Simulation summary

Ru<sub>6</sub>NbTa<sub>2</sub>Ti<sub>3</sub> in I4/mmm, neutral V<sub>Ta</sub> center, relative to the pure elements, supercell of 24 atoms; GGA-PBEsol; ΔE<sub>f</sub>: 1.7 eV
La2Ir3CoSi4 in P-4m2, neutral Si vacancy (next to 2 Co, 2 Ir and 1 Si), 30-atom cell, from the pure elements; r2SCAN+rVV10; ΔE<sub>f</sub>: 3.5 eV
Al<sub>2</sub>CuTa in P4/mmm, neutral Cu<sub>Al</sub> center, relative to the pure elements, supercell of 32 atoms; LDA (remark: doubtful: it includes the strain energy of another functional's geometry); ΔE<sub>f</sub>: 0.6 eV
In<sub>3</sub>AgAuPtY<sub>3</sub> in P3, neutral Y<sub>i</sub> center, relative to the pure elements, supercell of 27 atoms; PET-OMAD-S (machine-learned potential); ΔE<sub>f</sub>: 3.6 eV
NbZr<sub>5</sub>C<sub>6</sub> in C2/m, neutral B<sub>i</sub> center, relative to the pure elements, supercell of 36 atoms; rev-vdW-DF2 (remark: doubtful: it includes the strain energy of another functional's geometry); ΔE<sub>f</sub>: 2.3 eV
Ni6AuZn5 in P2/m, neutral Zn vacancy (next to 2 Au, 8 Ni and 2 Zn), 24-atom cell, from the pure elements; SevenNet-l3i5 (machine-learned potential); ΔE<sub>f</sub>: 1.8 eV
Ge<sub>5</sub>Si<sub>2</sub> in Imm2, neutral V<sub>Ge</sub> center (site 5 of 6), 28-atom supercell, Ge-rich conditions; MS2 (remark: doubtful: it includes the strain energy of another functional's geometry); ΔE<sub>f</sub>: 2.9 eV
CrScNa<sub>2</sub>O<sub>4</sub> in P2/m, neutral V<sub>O</sub> center (3-fold site), relative to the pure elements, supercell of 32 atoms; SCAN (remark: doubtful: it includes the strain energy of another functional's geometry); ΔE<sub>f</sub>: 6.3 eV
Ga<sub>2</sub>Ni in Pmm2, neutral V<sub>Ni</sub> center, under nickel-rich conditions; r²SCAN; ΔE<sub>f</sub>: 0.6 eV
SrHOI in P6<sub>3</sub>mc, neutral O<sub>i</sub> center, relative to the pure elements, supercell of 32 atoms; GGA-PBEsol; ΔE<sub>f</sub>: 0.2 eV
Nb<sub>2</sub>HfC<sub>2</sub> in Immm, neutral V<sub>Hf</sub> center, under hafnium-rich conditions; r²SCAN; ΔE<sub>f</sub>: 6.0 eV
GaCu<sub>3</sub>Pd<sub>4</sub> in I4/mmm, neutral C<sub>i</sub> center, relative to the pure elements, supercell of 32 atoms; GGA-PBEsol; ΔE<sub>f</sub>: 3.1 eV
Co<sub>12</sub>Ca<sub>2</sub>P<sub>7</sub> in P-6, neutral V<sub>P</sub> center, Wyckoff 1e, x = 2/3, y = 1/3, z = 0, P-rich chemical potentials; r²SCAN; ΔE<sub>f</sub>: 2.9 eV
Fe<sub>2</sub>La<sub>2</sub>O<sub>3</sub>S<sub>2</sub> in I4/mmm, neutral V<sub>S</sub> center, under sulfur-rich conditions; r²SCAN; ΔE<sub>f</sub>: 3.0 eV
AlSc<sub>3</sub>Mn<sub>2</sub>Mg<sub>2</sub>Li<sub>4</sub>O<sub>12</sub> in P2, neutral V<sub>O</sub> center, under oxygen-rich conditions; r2SCAN+U; ΔE<sub>f</sub>: 6.8 eV
Co<sub>2</sub>ErSi<sub>2</sub> in I4/mmm, neutral V<sub>Si</sub> center, under silicon-rich conditions; r²SCAN; ΔE<sub>f</sub>: 3.9 eV
NiRuSc<sub>2</sub> in Fm-3m, neutral V<sub>Ni</sub> center, relative to the pure elements, supercell of 32 atoms; HSE (remark: doubtful: it includes the strain energy of another functional's geometry); ΔE<sub>f</sub>: 1.7 eV
Sn<sub>2</sub>Au<sub>9</sub>Ca<sub>3</sub> in C2/m, neutral V<sub>Au</sub> center (next to 4 Au and 4 Sn), relative to the pure elements, supercell of 28 atoms; PET-OMat-S (machine-learned potential); ΔE<sub>f</sub>: 0.7 eV
GaPO<sub>2</sub>S<sub>2</sub> in P1, neutral Cu<sub>i</sub> center, relative to the pure elements, supercell of 36 atoms; r²SCAN; ΔE<sub>f</sub>: 2.2 eV
RhIr<sub>3</sub>La<sub>2</sub>Si<sub>4</sub> in P-4m2, neutral Ir<sub>Rh</sub> center, relative to the pure elements, supercell of 40 atoms; PET-MAD-S 1.6 (machine-learned potential); ΔE<sub>f</sub>: 0.0 eV
Sn<sub>3</sub>AlIr<sub>4</sub>La<sub>2</sub> in P-4m2, neutral Al<sub>Sn</sub> center (4-fold site), relative to the pure elements, supercell of 30 atoms; r²SCAN; ΔE<sub>f</sub>: -0.7 eV
Ti<sub>3</sub>Se<sub>4</sub> in C2/m, neutral V<sub>Ti</sub> center, under Ti-rich growth conditions, 2a site at x = 0, y = 0, z = 0; r²SCAN; ΔE<sub>f</sub>: 1.4 eV
AuSnTe in P213, neutral Sn vacancy, Sn-rich; r2SCAN+rVV10; ΔE<sub>f</sub>: 1.4 eV
Ga<sub>2</sub>Mo<sub>2</sub>TiB<sub>4</sub> in Immm, neutral V<sub>Ga</sub> center, under gallium-rich conditions; r²SCAN; ΔE<sub>f</sub>: 0.8 eV
Y2Co2Cu in Immm, neutral Y vacancy, Y-rich; r²SCAN; ΔE<sub>f</sub>: 1.5 eV
NbTiHf<sub>2</sub>Si<sub>8</sub> in Pm, neutral V<sub>Si</sub> center (site 4 of 8), relative to the pure elements, supercell of 24 atoms; HSE (remark: doubtful: it includes the strain energy of another functional's geometry); ΔE<sub>f</sub>: 1.2 eV
In<sub>2</sub>CdGeO<sub>6</sub> in R3, neutral In<sub>Ge</sub> center, relative to the pure elements, supercell of 40 atoms; r2SCAN+rVV10 (remark: doubtful: it includes the strain energy of another functional's geometry); ΔE<sub>f</sub>: 2.3 eV
SrCaAuSi3 in Fmmm, neutral Ca vacancy, 24-atom cell, from the pure elements; MS-B86bl (remark: doubtful: it includes the strain energy of another functional's geometry); ΔE<sub>f</sub>: 3.3 eV
Mg<sub>15</sub>Si in P-6m2, neutral N<sub>i</sub> center, 48-atom supercell, Si-rich conditions; revTPSS (remark: doubtful: it includes the strain energy of another functional's geometry); ΔE<sub>f</sub>: -1.4 eV
Mo<sub>2</sub>Se<sub>3</sub>S in P3m1, neutral V<sub>S</sub> center, under sulfur-rich conditions; r2SCAN+rVV10; ΔE<sub>f</sub>: 3.4 eV
Rh<sub>4</sub>Cu<sub>3</sub>CaO<sub>12</sub> in Im-3, neutral V<sub>Cu</sub> center, under copper-rich conditions; r²SCAN (remark: Another defect let the crystal relax to a form that is 3 meV per atom lower, so the crystal may be unstable, though in a metal so small a gain may come from the sampling of k-points); ΔE<sub>f</sub>: 2.8 eV
Al<sub>5</sub>Rh<sub>2</sub> in P6<sub>3</sub>/mmc, neutral V<sub>Rh</sub> center, 2c position, (x, y, z) = (1/3, 2/3, 0.25), rhodium-rich regime; r²SCAN; ΔE<sub>f</sub>: 3.0 eV